First-principles data

With r2SCAN+rVV10, we obtain for TlPbInCl6 [P312] an energy separation ΔE to the next valence band of 0.64 eV. With r2SCAN, we obtain for Zr2AgAl2 [P4/mbm] a ρ of 5.988 g cm⁻³, a nearest-neighbor distance averaged over all atoms of 2.691 Å, a length of lattice vector a of 6.656 Å, a c of 4.310 Å and an average nearest-neighbor distance at the 4-coordinate Ag site of 2.582 Å. Calculations on orthorhombic CuAsS [Pmn2$_{1}$] (at the lattice parameters of NiAsS) with HSE06 yield a calculated E$_{g}$ of 0.00 eV. With r2SCAN with HSE06 band edges, we obtain for a Si vacancy in titanite (calcium titanium silicate) [C2/c] (at the defect's most favorable μ limit) (remark: further charges may be stable) a formation energy at the VBM for charge state +4 of -1.31 eV, a formation energy at the VBM for charge state +3 of 0.44 eV, a formation energy at the VBM for charge state +2 of 1.51 eV, a formation energy at the VBM for charge state +1 of 3.34 eV, a formation energy at the VBM for charge state 0 of 5.49 eV and a formation energy at the VBM for charge state -1 of 7.61 eV. Calculations on hexagonal LuGaO$_{3}$ [P6$_{3}$cm] with r2SCAN yield a r2SCAN-BTE κ$_{l}$ ∥ a at 300 K of 14.18 W/mK, a lattice thermal cond. κ$_{latt}$ ∥ b (T = 300 K, r2SCAN, Boltzmann eq.) of 14.18 W/mK, a c-axis lattice thermal conductivity at 300 K from the Boltzmann transport equation with r2SCAN of 17.03 W/mK, a phonon MFP at 50% of cumulative κ$_{L}$ at 300 K from the Boltzmann transport equation with r2SCAN of 142.7 nm, an isotropic average of the lattice thermal conductivity tensor at 300 K without isotopic disorder (phonon Boltzmann equation, r2SCAN meta-GGA) of 15.31 W/mK and a relative weight of four-phonon processes in the scattering of heat-conducting phonons at 300 K (r2SCAN Boltzmann transport) of 3.5 %. With HSE06+SOC, we obtain for n-type conduction in orthorhombic SrCaGe [Pnma] a thermopower S with 1e+18 carriers/cm³ at 900 K of -466 μV/K, a thermopower S with 1e+19 carriers/cm³ at 900 K of -342 μV/K, a thermopower S with 1e+20 carriers/cm³ at 900 K of -180 μV/K and a thermopower S with 1e+21 carriers/cm³ at 900 K of -100 μV/K. Calculations on monoclinic strontium orthosilicate with r2SCAN shifted to the HSE06 gap yield a refractive index (589 nm, 13° from c) of 1.73, an index of refraction at 40° to the a-axis for a wavelength of 589 nm of 1.74 and a refractive index along the b axis at 589 nm of 1.76. When it is measured, the refractive index is 1.732 (monoclinic, at 589 nm, middle principal value). Calculations on I41/amd Mo2N(101) on P-3m1 MgBr2(0001) with r2SCAN+rVV10 (remark: this method failed a lab check: work of separation) yield a work of separation W$_{sep}$ of 0.39 J/m². With r2SCAN, we obtain for Au4Zn8Ga [Pmm2] a width of the photon-energy range with hyperbolic dispersion of 0.00 eV and a mean imaginary part of the interband dielectric function from 800 to 2500 nm of 57. With r2SCAN, we obtain for orthorhombic lithium orthoplumbate [Cmcm] a G-modulus of 41 GPa and a Young's modulus E of 104 GPa. Calculations on cubic lanthanum zirconate [Fd-3m] ((111) biaxial strain, ε = +1.2%) with HSE06+BSE (remark: doubtful) yield an E$_{B}$ of the lowest-lying direct exciton of 0.460 eV and a refractive index n at 589 nm with electron-hole interaction of 2.143. Calculations on K₂ThBr₆ [P2₁/c, monoclinic] with r2SCAN+rVV10 shifted to the HSE06 gap yield a refractive index n (λ → ∞) of 1.77, a high-frequency dielectric constant of 3.12, a RI at 589 nm of 1.80, an optical birefringence (λ → ∞) of 0.010, a birefringence Δn at 589 nm of 0.011 and an Abbe number V$_{d}$ of 32. Calculations on geikielite (MgTiO3) [R-3] with r2SCAN yield a high-frequency dielectric constant of 4.38, an ε$_{ion}$ of 13.6, an index of refraction (n) of 2.09, a refractive index anisotropy (Δn) of 0.271, a below-bandgap Fresnel reflectance of 0.125 and an electronic polarisability of 6.47 Å³ per formula unit. Experimentally, it has a refractive index of 2.19 (geikielite (hexagonal), mean index). Calculations on a Ca–F defect pair (Ca$_\text{Y}$–F$_\text{O}$) in cubic yttrium oxide with HSE06 yield an association energy for (Ca$_\text{Y}$-F$_\text{O}$) (q = +1) from Ca$_\text{Y}$ (q = 0) + F$_\text{O}$ (q = +1) (positive = bound) of 0.30 eV and an association energy for (Ca$_\text{Y}$-F$_\text{O}$) (q = 0) from Ca$_\text{Y}$ (q = -1) + F$_\text{O}$ (q = +1) (positive = bound) of 0.54 eV. With r2SCAN with HSE06 band edges, we obtain for Nb on the Sb site in stibiocolumbite (NbSbO$_{4}$) (remark: further charges may be stable) a trap level E$_{t}$ − E$_{v}$ (2+/1+) of 2.62 eV, a trap depth E$_{c}$ − E$_{t}$ (2+/1+) of 1.11 eV, a trap level E$_{t}$ − E$_{v}$ (1+/0) of 2.63 eV and a trap depth E$_{c}$ − E$_{t}$ (1+/0) of 1.10 eV. With r2SCAN, we obtain for rhombohedral Li$_{8}$PuO$_{6}$ [R-3] (temperature: 300 K) an intragranular κ$_{lat}$ along the a axis (grain size 100 nm) of 2.6 W/mK, a lattice thermal conductivity along the b axis within a single 100 nm grain of 2.6 W/mK and a phonon thermal conductivity in the c direction inside one 100 nm grain of 2.7 W/mK. Calculations on hexagonal Mg$_{2}$Cu$_{3}$Ga [P6$_{3}$/mmc] with optB86b-vdW yield a calculated E$_{g}$ of 0.00 eV. With HSE06, we obtain for cubic ZrRuOsSn [F-43m] a calculated lowest direct bandgap of 0.87 eV. Calculations on Sr2Rh2GeSi [P4mm] with r2SCAN yield a length of lattice vector a of 4.109 Å, a c of 8.938 Å, a ρ of 5.301 g cm⁻³ and a nearest-neighbor distance averaged over all atoms of 2.676 Å. Calculations on rhombohedral CsRb$_{4}$K$_{3}$I$_{8}$ [R-3m] with r2SCAN+rVV10 yield a vibrational contribution to the free energy at 50 K of 9 meV atom⁻¹, a vibrational contribution to the free energy at 100 K of -3 meV atom⁻¹, a vibrational contribution to the free energy at 200 K of -43 meV atom⁻¹, a vibrational contribution to the free energy at 298 K of -96 meV atom⁻¹, a vibrational contribution to the free energy at 600 K of -302 meV atom⁻¹ and a vibrational contribution to the free energy at 1000 K of -635 meV atom⁻¹. Calculations on tetragonal Nb$_{2}$Co$_{2}$GaSb [I-42d] with HSE06 yield a length of lattice vector a of 5.783 Å, a c of 11.54 Å, a ρ of 8.521 g cm⁻³, a nearest-neighbor distance averaged over all atoms of 2.469 Å and a mean Sb–neighbor distance (4 nearest neighbors) of 2.506 Å. Calculations on monoclinic Ba$_{2}$PtP$_{2}$ [C2/m] with r2SCAN+rVV10 yield a stiffness matrix element C$_{44}$ of 31.0 GPa, a stiffness matrix element C$_{55}$ of 40.3 GPa, a stiffness matrix element C$_{66}$ of 27.1 GPa, a stiffness matrix element C$_{15}$ of -0.6 GPa, a stiffness matrix element C$_{25}$ of 4.4 GPa and a stiffness matrix element C$_{35}$ of -1.5 GPa. With r2SCAN, we obtain for VNi15Ge4 [P4/mmm] an interband ε$_{2}$ at 3 eV of 12 and an interband ε$_{2}$ at 5 eV of 7.8. With r2SCAN, we obtain for hexagonal Zr$_{2}$CuZn$_{3}$ [P6$_{3}$/mmc] an unscreened Drude plasma frequency ħω_p of 3.69 eV, a lowest bare plasma energy over all polarisations of 2.99 eV, a ħω of the lowest plasmon of 14.81 eV, a Q$_{LSP}$ (−ε′/ε″) at 633 nm of 0.29, a total solar absorptance of an opaque surface of 40 % and a visible light transmittance of a 10 nm film of 28 %.